Calculated properties

stannite Cu2HgSiTe4 (I-42m); r²SCAN; cell volume V (16 atoms): 447.4 Å³
PS3U4 (#166); r²SCAN; conventional cell volume (hexagonal axes): 525.1 Å³; number of formula units Z: 3
AlB2-type B2Zr; GGA-PBEsol; cell volume V: 30.27 Å³; number of formula units Z: 1
Zr2Co2PSb (R3m); SevenNet-l3i5 (machine-learned potential); unit cell volume (hexagonal axes): 319.3 Å³; number of formula units Z: 3